{"formula": "PtO2 on WTe2", "xc": "HSE06 with r2SCAN's spin-orbit shift", "remark": "unreliable, as it has next to no gap", "calculated band gap of WTe2 [eV]": 1.14, "calculated band gap of PtO2 [eV]": 3.43}
{"formula": "Mo0.25W0.75Te2 on HfS2", "xc": "HSE06 with r2SCAN's spin-orbit shift", "remark": "unreliable, as it has next to no gap", "calculated band gap of HfS2 [eV]": 2.007, "calculated band gap of Mo0.25W0.75Te2 [eV]": 1.223}
{"formula": "MoTeS/WSe2 vdW heterojunction", "xc": "HSE06 with r2SCAN's spin-orbit shift", "calculated band gap of WSe2 [eV]": 1.72, "calculated band gap of MoTeS [eV]": 1.49}